Simulation summary

Calculations on a silver indium telluride (110) [I-42d]/HgCdTe$_{2}$(112) [P-4m2] [zincblende (110)] junction, lattice match 3 with r2SCAN+rVV10 (remark: not checked against measurements) yield an E$_{v}$(AgInTe$_{2}$) - E$_{v}$(HgCdTe$_{2}$) of 0.12 eV and an E$_{c}$(AgInTe$_{2}$) - E$_{c}$(HgCdTe$_{2}$) of 0.45 eV. Calculations on a sodium lutetium sulfide (10-14) [R-3m]/NaTmS$_{2}$(10-14) [R-3m] junction with r2SCAN+rVV10 with HSE06 band edges (remark: 4f levels left out) yield an E$_{v}$(NaLuS$_{2}$) - E$_{v}$(NaTmS$_{2}$) of 0.03 eV and an E$_{c}$(NaLuS$_{2}$) - E$_{c}$(NaTmS$_{2}$) of 0.11 eV. With r2SCAN+rVV10 with HSE06 band edges, we obtain for a platinum tetrafluoride (110) [Fdd2]/strontium metaniobate (101) [P2$_{1}$/c] junction an E$_{v}$(PtF$_{4}$) - E$_{v}$(SrNb$_{2}$O$_{6}$) of -0.56 eV and an E$_{c}$(PtF$_{4}$) - E$_{c}$(SrNb$_{2}$O$_{6}$) of -1.77 eV. With r2SCAN+rVV10 with HSE06 band edges, we obtain for C2/c LiTa3O8(110) on Fd-3m Ca2Nb2O7(110) an E$_{v}$(LiTa$_{3}$O$_{8}$) - E$_{v}$(Ca$_{2}$Nb$_{2}$O$_{7}$) of -2.02 eV and an E$_{c}$(LiTa$_{3}$O$_{8}$) - E$_{c}$(Ca$_{2}$Nb$_{2}$O$_{7}$) of -0.04 eV. With r2SCAN+rVV10 with HSE06 band edges, we obtain for a silicon carbide (110) [F-43m]/cadmium selenide (110) [F-43m] junction an E$_{v}$(SiC) - E$_{v}$(CdSe) of 0.00955 eV and an E$_{c}$(SiC) - E$_{c}$(CdSe) of 0.843 eV. Calculations on a magnesium germanide (110) [Fm-3m]/barium fluoride (110) [Fm-3m] junction, lattice match 2 with r2SCAN+rVV10 with HSE06 band edges yield an E$_{v}$(Mg$_{2}$Ge) - E$_{v}$(BaF$_{2}$) of 6.47 eV and an E$_{c}$(Mg$_{2}$Ge) - E$_{c}$(BaF$_{2}$) of -1.94 eV. With r2SCAN+rVV10 with HSE06 band edges, we obtain for a cadmium sulfide (100) [F-43m]/copper aluminum ditelluride (001) [I-42d] junction, lattice match 3 (remark: not checked against measurements) an E$_{v}$(CdS) - E$_{v}$(CuAlTe$_{2}$) of -1.51 eV and an E$_{c}$(CdS) - E$_{c}$(CuAlTe$_{2}$) of -1.51 eV. With r2SCAN+rVV10 with HSE06 band edges, we obtain for a Sr$_{3}$BiN(110) [Pm-3m]/copper indium diselenide (101) [I-42d] junction an E$_{v}$(Sr$_{3}$BiN) - E$_{v}$(CuInSe$_{2}$) of 0.668 eV and an E$_{c}$(Sr$_{3}$BiN) - E$_{c}$(CuInSe$_{2}$) of 0.651 eV. With r2SCAN+rVV10, we obtain for a zinc germanium arsenide (110) [I-42d]/copper gallium diselenide (110) [I-42d] junction (remark: not checked against measurements) an E$_{v}$(ZnGeAs$_{2}$) - E$_{v}$(CuGaSe$_{2}$) of 0.09 eV and an E$_{c}$(ZnGeAs$_{2}$) - E$_{c}$(CuGaSe$_{2}$) of 0.11 eV. With r2SCAN+rVV10 with HSE06 band edges, we obtain for a silver indium telluride (001) [I-42d]/CdZnTe$_{2}$(001) [P-4m2] [zincblende (100)] junction, lattice match 4 (remark: not checked against measurements) an E$_{v}$(AgInTe$_{2}$) - E$_{v}$(CdZnTe$_{2}$) of 0.25 eV and an E$_{c}$(AgInTe$_{2}$) - E$_{c}$(CdZnTe$_{2}$) of -0.48 eV. Calculations on a zinc tin phosphide (110) [I-42d]/cadmium silicon arsenide (110) [I-42d] junction with r2SCAN+rVV10 with dielectric-dependent hybrid r2SCAN band edges (remark: not checked against measurements) yield an E$_{v}$(ZnSnP$_{2}$) - E$_{v}$(CdSiAs$_{2}$) of -0.13 eV and an E$_{c}$(ZnSnP$_{2}$) - E$_{c}$(CdSiAs$_{2}$) of 0.11 eV. With r2SCAN+rVV10 with HSE06 band edges, we obtain for an arsenic telluride (100) [C2/m]/NaRhO$_{2}$(0001) [R-3m] junction an E$_{v}$(As$_{2}$Te$_{3}$) - E$_{v}$(NaRhO$_{2}$) of 0.563 eV and an E$_{c}$(As$_{2}$Te$_{3}$) - E$_{c}$(NaRhO$_{2}$) of -2.02 eV. With r2SCAN+rVV10 with HSE06 band edges, we obtain for a HgCdTe$_{2}$(001) [P-4m2] [zincblende (100)]/tetracalcium trialuminate (100) [I-43m] junction an E$_{v}$(HgCdTe$_{2}$) - E$_{v}$(Ca$_{4}$Al$_{6}$O$_{13}$) of 2.05 eV and an E$_{c}$(HgCdTe$_{2}$) - E$_{c}$(Ca$_{4}$Al$_{6}$O$_{13}$) of -3.11 eV. Calculations on Pm-3m Ca3BiN(110) on I-43d Bi4Si3O12(110) with r2SCAN+rVV10 with HSE06 band edges yield an E$_{v}$(Ca$_{3}$BiN) - E$_{v}$(Bi$_{4}$Si$_{3}$O$_{12}$) of 3.53 eV and an E$_{c}$(Ca$_{3}$BiN) - E$_{c}$(Bi$_{4}$Si$_{3}$O$_{12}$) of -0.597 eV. Calculations on a magnesium germanium arsenide (100) [I-42d]/germanium(100) [Fd-3m] junction, lattice match 2 with r2SCAN+rVV10 with HSE06 band edges (remark: this method missed its lab check) yield an E$_{v}$(MgGeAs$_{2}$) - E$_{v}$(Ge) of -0.45 eV and an E$_{c}$(MgGeAs$_{2}$) - E$_{c}$(Ge) of 0.39 eV. Calculations on a magnesium molybdate (110) [C2/m]/Si$_{3}$Ge(210) [P-4m2] [diamond structure (310)] junction with r2SCAN+rVV10 with HSE06 band edges yield an E$_{v}$(MgMoO$_{4}$) - E$_{v}$(Si$_{3}$Ge) of -3.67 eV and an E$_{c}$(MgMoO$_{4}$) - E$_{c}$(Si$_{3}$Ge) of 0.62 eV.